[r2SCAN meta-GGA] Al5NiY (space group #123): yttrium 4d density of states at the Fermi energy per eV per yttrium atom = 0.42, nickel 3d density of states at the Fermi energy per eV per nickel atom = 0.28, aluminum 3p density of states at the Fermi energy per eV per aluminum atom = 0.21